Computed values

BaIrNiCu(112̄0) surface in R3m, 4.2 Å film
functional: DFT-HSE06
remark: doubtful
electron work function: 3.61 eV

Ti₁₀Si₇(101̄1) surface in P3̄1m, Ti-terminated, with Si beneath
functional: DFT-r2SCAN
electron work function: 3.72 eV

ScAl₂Si₂(101̄1) surface in P3̄m1, 9.3 Å film
functional: DFT-HSE06
electron work function: 3.60 eV

Pd₂CuAl(1 0 0) surface in I4/mmm, 8.0 Å film
functional: MS0
electron work function: 4.64 eV